First-principles data

## AuGa [Pnma], (011) surface
DFT-r2SCAN results
remark: on (011), next to Ga
r2SCAN activation energy for dissociation of adsorbed CO2: 1.48 eV
r2SCAN activation energy for CO2 dissociation from the gas phase: 1.375 eV
transition-state (TS) energy for CO2 splitting at the r2SCAN level: 1.37 eV